Calculations on a (100)-oriented surface of LaAu2(SO4)4 (C2/m) (terminated by 2 O, with 2 O beneath, from the bulk band edges) with DFT (r2SCAN) yield a surface EA of 6.81 eV.
Calculations on Sc2TiAl (Fm-3m) with DFT (PBEsol) yield a net magnetic moment μ of 0.68 Bohr magnetons per atom.
With DFT (r2SCAN), we obtain for a (100)-oriented surface of CdIr2Se4 (Fd-3m) (remark: may be polar) a surface energy of 0.93 J/m^2.
Calculations on Ca/Ge(110) with DFT (r2SCAN) yield an interface energy E_int of -2.34 J/m^2.
With DFT (r2SCAN), we obtain for a neutral Ni vacancy in TaNiPt (I4mm) a change in total cell magnetization due to one vacancy of 0.00 μ_B.
With PET-OMAD-S (machine-learned potential), we obtain for a (001)-oriented surface of Lu2Te3 (Fddd) (12.6 Å slab) a surface energy of 0.29 J/m^2.
With DFT (r2SCAN), we obtain for Hf2MoGa (P4/mmm) a volume-normalized absorption cross section of a small nanosphere in water (400–700 nm) of 9.0 μm²/μm³ and a volume-normalized absorption cross section of a small nanosphere in water (700–1350 nm) of 6.1 μm²/μm³.
Calculations on TiNi (Pnma) (constrained to the TiIr lattice) with hybrid DFT (HSE06) (remark: doubtful: the average over energy may be far from the value at the Fermi level itself, and can even change the other way) yield an average DOS within approximately ±0.2 eV of the Fermi level of 0.317 states/eV per atom.
Calculations on ZrSnSe2 (R-3m) with hybrid DFT (HSE06) yield a computed electronic band gap Eg with SOC included of 0.00 eV.
Calculations on Zr3Pt4Sb4 (I-42m) with DFT (PBEsol) yield a lowest zone-center optical phonon frequency (negative if imaginary) of 90.04 cm-1, an average electronic part of the relative permittivity of 17.18, a lattice thermal conductivity (κxx + κyy + κzz)/3 at room temperature of 8.570 W/(m K), a lattice thermal conductivity perpendicular to the c axis at room temperature of 8.797 W/(m K), a c-axis lattice thermal conductivity at room temperature of 8.115 W/(m K) and an orientation-averaged phonon thermal conductivity at room temperature for isotopically pure material of 8.651 W/(m K).
Calculations on CdHg2ZnTe4 (I-4) (-0.8% biaxial strain in the (001) plane) with DFT (r2SCAN) yield an E_strain of 0.659 meV/atom and a half-trace of the in-plane stress tensor (compression negative) of -0.359 GPa.
Calculations on MgIn2HfO6 (R3) with DFT (r2SCAN) yield a number of 2p electrons per oxygen atom in filled states of 5.0 and a mean energy of the filled oxygen 2p states measured from the valence band edge of -1.74 eV.